First-principles data

CaLaPt₂P₂ (calcium lanthanum platinum phosphide) (P-3m1) / r²SCAN / R(450 nm) 30 % / R(550 nm) 33 % / R(633 nm) 44 % / R(650 nm) 47 %
SrInAlF₆ (strontium indium aluminum fluoride) (P312) / r²SCAN / powder SHG coefficient 0.87 pm/V / maximum SHG coefficient d for parallel pump and harmonic polarizations 1.26 pm/V / Miller's ratio 0.377 pm/V
Tl₂LaAcSe₂S₂ (P2/m), [010], [100] shear strain component = +1.5% / r²SCAN+SOC / elastic strain energy 0.545 meV per atom / shearing stress (τ) 0.365 GPa
MgFeAlO4 (P4122), at 300 K / r²SCAN+U / median mean free path (MFP) of heat-conducting phonons 160 nm / median speed of heat-carrying phonons 5.1 km/s / median τ_ph (heat carriers) 23 ps
La₁₀Si₃Sb₃ (P-62m) / r²SCAN / electronic density of states at the Fermi level N(E_F) 0.72 per eV per atom
BaLaAu₂As₂ (barium lanthanum gold arsenide) (P-3m1), in the BaLaNi₂As₂ lattice / LDA / D(E) averaged from about 0.2 eV below to about 0.2 eV above E_F 0.353 states/eV per atom
BaVF₅ (barium vanadium fluoride) (P2₁2₁2₁) / r²SCAN+U / magnitude of C_Q(V) 10.7 MHz / max. NQR freq. (V) 2.26 MHz
Sr₃Ti₂ZrO₉ (strontium titanium zirconium oxide) (P-3m1), (0001) biaxial strain, ε = +2.4% / PBEsol / minimum optical phonon frequency ω_min at the Γ point (imaginary modes negative) -101.4 cm^-1 / one-third of the trace of the high-frequency dielectric tensor 5.689 / n_∞ (orientational average) 2.385 / signed birefringence (n_ε − n_ω) -0.036
2H-CuScO2 (P63/mmc), interstitial O, in the growth that favours it most / r²SCAN with HSE06 band edges / formation energy (charge +1, Fermi level at VBM) 0.37 eV / formation energy (charge 0, Fermi level at VBM) 1.01 eV / formation energy (charge -1, Fermi level at VBM) 2.65 eV / formation energy (charge -2, Fermi level at VBM) 4.93 eV
La₄COS₂ (P2/m) / r²SCAN / ε_1 at 633 nm 1.2 / imaginary permittivity ε″ at 633 nm 4.3
ScPtAl₂ intermetallic (Cmcm) / r²SCAN / B_0 124 GPa
rhombohedral Sb, (0001) surface, outermost layer Sb, subsurface Sb / r²SCAN+rVV10 / half the trace of the surface stress tensor (tensile positive) 1.2 N/m
NiScBN (P4/nmm) / r²SCAN / Fermi-level DOS projected onto Sc 3d orbitals (per eV per Sc atom) 0.43 / Fermi-level DOS projected onto Ni 3d orbitals (per eV per Ni atom) 0.51 / Fermi-level DOS projected onto B 2p orbitals (per eV per B atom) 0.23 / Fermi-level DOS projected onto N 2p orbitals (per eV per N atom) 0.11
TiNbMoAl₅ intermetallic (P4/mmm) / optB88-vdW / D(E) averaged from about 0.2 eV below to about 0.2 eV above E_F 0.630 states/eV per atom
ZnSb₂Te (R3m) / r²SCAN+rVV10 / NN Zn–Te separation 2.60 Å / NN Zn–Sb separation 2.70 Å / shortest Sb–Sb distance 2.89 Å
Ca₂Pd₃Sn₂ intermetallic (C2/m) / r²SCAN / interband ε_2 at 0.5 eV 57 / interband ε_2 at 0.75 eV 49 / interband ε_2 at 1 eV 31 / interband ε_2 at 1.25 eV 26 / interband ε_2 at 1.5 eV 20 / interband ε_2 at 2 eV 12
PdRb₂TeS (Imm2) / HSE06 with spin-orbit coupling / conduction-band-edge spin splitting calculated with HSE06 121 meV / HSE06 band-gap energy (SOC included) 1.44 eV / VBM spin splitting (HSE06) 181 meV / direct–fundamental bandgap difference ΔE_g in HSE06 with SOC 0.81 eV / valley splitting at the valence band maximum (HSE06) 181 meV
Mg₅Ag intermetallic (Cm) / r²SCAN / shear modulus of elasticity 26.6 GPa / Young's modulus (Y) 66.8 GPa / Poisson's ratio σ 0.26 / theoretical density 3.04 g/cc / bulk modulus (K) 45.9 GPa / universal elastic anisotropy index 0.43
La3Ta2N6 (I4/mmm) / PBEsol with spin–orbit coupling / room-temperature resistivity 77.0 μΩ-cm
SrV₂O₅ (strontium vanadium oxide) (Pmmn) / r²SCAN+U / rms atomic displacement of strontium per Cartesian direction at 298 K 0.088 Å / rms atomic displacement of vanadium per Cartesian direction at 298 K 0.072 Å / rms atomic displacement of oxygen per Cartesian direction at 298 K 0.094 Å
B₄NP₂As (Pm) / PBEsol / ΔE_f -0.22 eV atom⁻¹
TiSn₉O₂₀ (titanium tin oxide) (C2/m), Al atom occupying a Ti lattice site, under the most favorable growth conditions for the defect / r²SCAN with HSE06 band edges (remark: further charges may be stable) / formation energy (charge 0, Fermi level at VBM) 1.67 eV / formation energy (charge -1, Fermi level at VBM) 2.60 eV
CuAu₅In₂ intermetallic (Pbam) / r²SCAN / average Bader volume per Cu atom 11.8 Å³ / average Bader volume per Au atom 20.0 Å³ / average Bader volume per In atom 15.5 Å³
Mg₂SnSe₄ (magnesium tin selenide) (Pnma) / Boltzmann equation in r²SCAN+rVV10 / r2SCAN BTE coherent share of κ_lat at 300 K 9.73 % / ratio of κ_L in the most conductive direction to that in the least conductive at 300 K (Boltzmann transport, r²SCAN) 1.90 / lowest directional κ_L at 300 K (r2SCAN, phonon BTE) 1.46 W/m·K / mean phonon Γ/ω at 300 K (r2SCAN BTE) 2.95 % / average lattice thermal conductivity at 300 K from the Boltzmann transport equation with r2SCAN 2.17 W/m·K / average lattice thermal conductivity at 300 K for a grain size of 20 nm (r2SCAN+rVV10) 0.954 W/m·K